According to DFT-PBEsol, Na2O (Fm-3m) (at 5 GPa) has a lowest optical phonon at the zone centre (negative if imaginary) of 265.1 cm⁻¹, a mean lattice thermal conductivity at 300 K of 14.09 W/(m K) and a mean lattice thermal conductivity at 300 K with a single isotope of each element of 14.09 W/(m K).

Experiment gives TiO2 (anatase, I41/amd) a refractive index of 2.6 (at 589 nm, natural mineral). Experiment gives TiO2 (rutile, P42/mnm) an electronic permittivity of 7.37 (weighted mean over directions). According to DFT-PBE, TiO2-II (Pbcn) has a lowest optical phonon at the zone centre (negative if imaginary) of 131.6 cm⁻¹, a mean electronic relative permittivity of 7.439 and a long-wavelength refractive index (mean over directions) of 2.727.

At the DFT (LDA) level, the sodium germanide NaGe2 (P-3m1) (lattice parameters set to SrGe2 values) shows a lowest optical phonon at the zone centre (negative if imaginary) of 100.1 cm⁻¹.

Measurements on TiAl (phase not stated) at ambient pressure find a resistivity of 48.5 μΩ cm (fused sample). According to DFT-PBEsol, γ-TiAl (P4/mmm) (at 15 GPa) has a lowest optical phonon at the zone centre (negative if imaginary) of 309.9 cm⁻¹, a resistivity from phonons at 300 K (in the basal plane) of 13.94 μΩ cm, a resistivity from phonons at 300 K (along c) of 25.90 μΩ cm, an electron-phonon coupling constant λ of 0.443 and an electrons' mean free path at 300 K of 5.619 nm.

According to DFT (LDA), CdPbSeTe (R3m) (uniaxial strain ∥ [0001]: -1.6%) has a lowest optical phonon at the zone centre (negative if imaginary) of 62.22 cm⁻¹.

At the PET-MAD-S 1.6+D3(BJ) (machine-learned potential) level, anti-La2O3-type Mg3Sb2 (-1.5% strain along [11-20], no Poisson relaxation) shows a lowest optical phonon at the zone centre (negative if imaginary) of 81.88 cm⁻¹.

When unstrained CaMgC2O6 (dolomite, R-3) is measured, the thermal conductivity is 5.3 W/(m K) (at Earth-surface temperature), the thermal conductivity is 4.7 W/(m K) (single crystal, in the basal plane, 298 K) and the thermal conductivity is 4.3 W/(m K) (single crystal, along c, 298 K). At the DFT-PBEsol level, dolomite CaMgC2O6 (R-3) (-1% biaxial strain in the (0001) plane) shows a lowest optical phonon at the zone centre (negative if imaginary) of 143.2 cm⁻¹, a mean lattice thermal conductivity at 300 K of 7.025 W/(m K), a lattice thermal conductivity across the c axis at 300 K of 7.473 W/(m K), a lattice thermal conductivity along the c axis at 300 K of 6.127 W/(m K) and a mean lattice thermal conductivity at 300 K with a single isotope of each element of 7.069 W/(m K).

According to DFT-PBE, wurtzite GaN (P6_3mc) has a lowest optical phonon at the zone centre (negative if imaginary) of 133.5 cm⁻¹.

At the DFT-PBEsol level, the strontium bismuth oxide SrBi2O6 (P-31m) (lattice parameters set to SrSb2O6 values) shows a lowest optical phonon at the zone centre (negative if imaginary) of 69.75 cm⁻¹.

According to DFT-r2SCAN, ordered Ta0.5Nb0.5Ag (P4/mmm) has a lowest optical phonon at the zone centre (negative if imaginary) of 91.48 cm⁻¹.

At the rev-vdW-DF2 level, ordered Si0.5Ge0.25Sn0.25 (Pmm2) (+2.25% equibiaxial strain in (001)) shows a lowest optical phonon at the zone centre (negative if imaginary) of 74.96 cm⁻¹.

At the DFT-PBEsol level, Mo2RuCu (P4mm) shows a lowest optical phonon at the zone centre (negative if imaginary) of 91.24 cm⁻¹.